Calculated properties

| crystal | symmetry | system | method | κ_L ∥ a (within one 100 nm grain) [W/m-K] | lattice thermal conductivity along the b axis within a single 100 nm grain [W/m-K] | phonon thermal conductivity in the c direction inside one 100 nm grain [W/m-K] |
|---|---|---|---|---|---|---|
| ordered Cd0.5Zn0.5SiP2 | I-4 | at 300 K | DFT (r2SCAN) | 4.7 | 4.7 | 4.1 |
| MgZnPtO4 | Imma | at 600 K | DFT (r2SCAN) | 7.3 | 11 | 5.7 |